* rhombohedral Ba$_{4}$CaSe$_{5}$ (R$\bar{3}$m), 600 K: r2SCAN+rVV10 ω at 50% κ$_{ph}$ accumulation 52 cm^-1, ω at 90% κ$_{ph}$ accumulation 96 cm^-1
* Sc3TaFe8 (P3m1): r2SCAN calculated E$_{g}$ 0.0 eV
* Y2CoGaC (P4/mmm): r2SCAN EFG V$_{zz}$ (Y) -13.3 ×10²¹ V/m², Y-site field-gradient asymmetry parameter 0.29, EFG V$_{zz}$ (Co) -10.6 ×10²¹ V/m², Co-site field-gradient asymmetry parameter 0.00, unsigned quadrupole coupling constant (QCC) of Co 107 MHz, position of the highest-frequency peak in the cobalt NQR spectrum 23.0 MHz
* Rb2CuAuF6 (I4/mmm): r2SCAN E$_{hull}$ 54 meV atom⁻¹, cohesive energy per atom 3.52 eV/atom, crystal density 5.61 g cm⁻³, formation energy with SOC -2.116 eV/atom
* Rb$_{2}$LiSbBr$_{6}$ (Fm-3m, #225): r2SCAN+rVV10 shifted to the HSE06 gap photon energy at which the direct absorption coefficient reaches 10 μm⁻¹ 3.53 eV, direct optical absorption coefficient α at λ = 589 nm 0.00 per μm, ideal solar conversion efficiency of a 0.5 micron thick PV cell without phonon-assisted absorption 1.1 %
* orthorhombic Pd$_{3}$Sr$_{2}$ (Immm): r2SCAN first-neighbor distance r(Pd–Pd) 2.72 Å, minimum Sr–Pd interatomic distance 3.07 Å
* triclinic AuCuF$_{8}$Na$_{2}$ (P$\bar{1}$): HSE06 calculated smallest valence-to-conduction band separation at the same k-point 3.48 eV, calculated energy gap including spin-orbit interaction 3.13 eV, calculated spin-orbit-corrected direct band-gap energy 3.18 eV
* orthorhombic BaMoO$_{4}$ (Cmcm): PBEsol avg. NN distance r$_{NN}$ 1.919 Å, lattice parameter a 7.906 Å, cell parameter along the b axis 7.060 Å, c-axis length 8.015 Å, ⟨d$_{NN}$⟩ (Ba site, 8-fold coordination) 2.765 Å
* ScWC2 (P63/mmc): r2SCAN Sc 3d electron count per atom (filled states) 1.9, W 5d electron count per atom (filled states) 4.6, C 2p electron count per atom (filled states) 3.3, barycentre of the filled part of the C 2p band referenced to the Fermi energy -3.36 eV
* CuMoO$_{4}$-III: r2SCAN Cu RMS displacement per axis at 298 K 0.088 Å, Mo RMS displacement per axis at 298 K 0.071 Å, O RMS displacement per axis at 298 K 0.089 Å
* triclinic C$_{16}$H$_{16}$CdN$_{6}$O$_{8}$ (P$\bar{1}$): r2SCAN+rVV10 C$_{44}$ 25.1 GPa, C$_{55}$ 9.6 GPa, C$_{66}$ 4.2 GPa, C$_{14}$ 3.5 GPa, C$_{15}$ -0.2 GPa, C$_{16}$ 0.1 GPa
* orthorhombic Ba$_{2}$Lu$_{2}$O$_{5}$ (Ima2), p-type conduction: r2SCAN with spin–orbit coupling max. power factor/τ (T = 300 K) 8.1 ×10¹⁰ W/(m K² s), max. power factor/τ (T = 600 K) 24 ×10¹⁰ W/(m K² s), max. power factor/τ (T = 900 K) 35 ×10¹⁰ W/(m K² s)
* orthorhombic B$_{2}$OsW$_{2}$ (Pnnm): r2SCAN bulk modulus K 365 GPa
* Cs3Cu2NpBr9 (P-3m1): r2SCAN+U+rVV10 m(Np) 3.02 μB
* tetragonal Ag$_{2}$BaCrS$_{4}$ (I$\bar{4}$2m): HSE06 calculated E$_{g}$ 1.0 eV
* hexagonal AgAuCuMg$_{3}$Y$_{3}$ (P$\bar{6}$): r2SCAN density of states at the Fermi level with spin-orbit coupling 0.71 per eV per atom
* tetragonal Ba$_{2}$Ca$_{2}$SSb$_{2}$ (I4/mmm), conduction-band electrons: r2SCAN with spin–orbit coupling (remark: The undoped crystal's own electrons and holes change the coefficient by 10 μV/K or more up to 10¹⁸ per cm³ at 900 K, and the second set's often at heavier doping and lower temperature too. Those values hang on the gap, and on giving electrons and holes the same relaxation time. r2SCAN usually makes a gap too narrow. HSE06 gives these bands a gap of 0.88 eV) 300 K Seebeck coefficient when doped to 1e+18 carriers per cubic centimeter -353 μV/K, 300 K Seebeck coefficient when doped to 1e+19 carriers per cubic centimeter -170 μV/K, 300 K Seebeck coefficient when doped to 1e+20 carriers per cubic centimeter -54 μV/K
* perovskite HfS$_{3}$Sr (Pnma): r2SCAN with spin–orbit coupling band gap E$_{g}$ including spin-orbit coupling (r2SCAN) 1.71 eV
* orthorhombic LaO$_{4}$Ta, Ti incorporated on the Ta sublattice, growth conditions most conducive to defect formation: r2SCAN with HSE06 band edges (remark: further charges may be stable; The perfect crystal gains by a distortion that a defect or a carrier set off in another calculation, so it is probably unstable at 0 K, and these numbers are for the undistorted form) charge-state +3 formation energy (E$_{F}$ at the VB maximum) -1.63 eV, charge-state -1 formation energy (E$_{F}$ at the VB maximum) 2.72 eV
* orthorhombic Se$_{3}$Y$_{2}$ (Fddd): HSE06 with spin–orbit coupling undoped a-axis Seebeck coefficient at 900 K -414 μV/K, thermoelectric power of the undoped crystal parallel to the b axis at 900 K -410 μV/K, Seebeck tensor component S$_{cc}$ at 900 K without doping -345 μV/K
* orthorhombic Ag$_{4}$Sr$_{2}$Zn$_{5}$ (Fmmm): r2SCAN bulk modulus K 60 GPa
* orthorhombic B$_{4}$Fe$_{2}$Ir$_{2}$RhY$_{2}$ (Fmmm): r2SCAN Ir 5d electron count per atom (filled states) 7.8, barycentre of the filled part of the Ir 5d band referenced to the Fermi energy -3.50 eV, B 2p electron count per atom (filled states) 2.5, barycentre of the filled part of the B 2p band referenced to the Fermi energy -3.83 eV
* tetragonal Ru$_{4}$Sn$_{3}$Zr (I4/mmm): r2SCAN free-carrier plasma frequency 2.40 eV, root-mean-square Fermi velocity 3.81 ×10⁵ m/s, product of resistivity and mean free path 42.8 ×10⁻¹⁶ Ω m², plasma frequency along the direction where it is lowest 1.87 eV, maximum Drude plasma frequency 2.62 eV, resistivity × MFP along the best axis 38.8 ×10⁻¹⁶ Ω m²
* orthorhombic Pt$_{2}$Ti$_{3}$Zn (Pmma): r2SCAN net magnetization 0.0 Bohr magnetons per atom